Calculated properties

Li2 Mg1 Pu1 S4 (space group #10) was studied in r2SCAN shifted to the HSE06 gap, where its n(0) equals 2.46, its clamped-ion dielectric permittivity ε(∞) equals 6.06, its n(589 nm) equals 2.79, its birefringence in the long-wavelength limit equals 0.251, its birefringence Δn at 589 nm equals 0.434 and its direct-transition absorption onset at α = 1 × 10⁴ cm⁻¹ equals 1.98 eV.